First-principles data

r2SCAN + SOC predicts that VNi14Rh [#38] has an upper bound on (BH)_max of 66 kJ/m³ and a magnetization due to electron spin of 0.57 T.